Simulation summary

BeLiN [P2₁/c], Al-for-Be substitution | DD-RSH-CAM | E(+/0) - E_VBM: 3.56 eV | donor ionization energy (+/0): 1.40 eV | acceptor ionization energy (0/-): 3.96 eV | E_CBM - E(0/-): 1.00 eV
LaY5As6 [C2/m] | hybrid DFT (HSE06) | computed energy band gap: 0.00 eV
amorphous Si3N4, Bi on Si's site | hybrid DFT (HSE06) (remark: this method missed its lab check in oxides; a learned potential made the glass; only 2 of 6 sites gave a value) | standard deviation over sites of the vertical charge transition level above the VBM, charge -2 to -1: 0.05 eV
Cu₃Sn (001)/ZnSe (100) | r²SCAN+rVV10 | shortest interatomic distance across the interface: 2.43 Å | interface dipole Δ: -0.242 eV
BeCdTe₂ [I4̄2d] | r²SCAN+rVV10 and r²SCAN | Froehlich coupling parameter of the electron polaron: 0.524 | electron polaron binding energy: 13 meV | polaronic electron mass: 0.37 m₀ | hole–LO-phonon Fröhlich coupling α_h: 0.561 | polaronic binding energy of a hole: 14 meV | ⟨ħω_LO⟩: 25 meV
tetragonal zirconium fluoride | DFT (r2SCAN) | magnetization M: 0.00 μB/atom
BiO₃Tm [R3c] | hybrid DFT (HSE06) | E_f: -2.42 eV per atom
Cs2SBr6 [Fm-3m] | r²SCAN+SOC | energy separation between the VBM and the split-off band: 0.26 eV | energy separation of the spin-split valence bands: 0.00 meV | spin-splitting coefficient α_VB: 0.00 eV Å | conduction band spin-splitting energy: 0.00 meV | conduction-band spin-splitting coefficient α: 0.00 eV Å